Simulation summary

KSrCa3Co8GaGe7 (space group I4mm)
functional: r2SCAN+rVV10
E<sub>exfol</sub>: 31.5 meV/Å²
exfoliation energy per unit area without the van der Waals term: 23.5 meV/Å²

MgMn2O8 (space group P-3m1)
functional: r2SCAN+rVV10
E<sub>exfol</sub>: 20.8 meV/Å²
E<sub>exf</sub>: 51 meV per atom
monolayer ionization energy: 8.72 eV
1L electron affinity: 6.62 eV
out-of-plane distance between a layer's outermost nuclei: 6.57 Å

BaSrGa (space group I4mm)
functional: r2SCAN+rVV10
E<sub>exfol</sub>: 41.3 meV/Å²
E<sub>exf</sub>: 222 meV per atom
monolayer DOS at E<sub>F</sub>: 0.50 per eV per atom
vacuum level shift ΔE<sub>vac</sub> across the layer: 0.05 eV
out-of-plane distance between a layer's outermost nuclei: 3.66 Å

BaBrSTl (space group R3m)
functional: r2SCAN+rVV10
E<sub>exfol</sub>: 23.1 meV/Å²
E<sub>exf</sub>: 102 meV per atom
rigid-layer exfoliation energy: 30.6 meV/Å²
exfoliation energy from a more stable stacking: 24.6 meV/Å²